ZnAl<sub>2</sub>SnN<sub>4</sub> (I-4, #82) / DFT (PBEsol) / unit cell volume (16 atoms): 188.9 Å³ / volume per atom: 11.81 Å³
cotunnite-type SrH2 (Pnma) / rev-vdW-DF2 / unit cell volume (Z = 4): 175.4 Å³
In2S2Te (R3m) / rVV10 / cell volume V (hexagonal axes): 391.6 Å³ / number of formula units Z: 3
Fe<sub>7</sub>Ni (Cmmm, #65) / MACE-MPA-0 (machine-learned potential) / unit cell volume: 189.1 Å³ / number of atoms in the cell: 16
B3 aluminum phosphide / GFN1-xTB (tight binding) / conventional cell volume (Z = 4): 172.0 Å³
MoRu3Co2 (P-6m2) / DFT (r2SCAN) / unit cell volume (Z = 1): 78.58 Å³ / volume per atom: 13.10 Å³
Al<sub>3</sub>P<sub>2</sub>N (Cmc2<sub>1</sub>, #36) / DFT (PBEsol) / volume of the conventional unit cell (Z = 4): 391.8 Å³
In2GaTeSe2 (Cm) / r²SCAN+D3(BJ) / unit cell volume: 717.6 Å³ / number of formula units Z: 4
W2(PO4)3 (R-3) / r²SCAN+U / volume of the conventional unit cell (hexagonal axes, 102 atoms): 1417 Å³
ScInS3 (P-1) / r²SCAN+rVV10 / cell volume V: 227.3 Å³ / number of formula units Z: 2
SiGa (P6<sub>3</sub>mc, #186) / DFT (PBEsol) / volume of the conventional unit cell: 83.18 Å³ / number of formula units Z: 2 / volume per atom: 20.80 Å³
GaTeCl (Pnnm, #58) / SevenNet-l3i5+D3(BJ) (machine-learned potential) / conventional cell volume (12 atoms): 348.5 Å³ / volume per atom: 29.04 Å³